Within r²SCAN, Ca4Al4Si4H3 in P3m1 is found to have a unit cell volume (Z = 1) of 276.6 Å³ and a volume per atom of 18.44 Å³.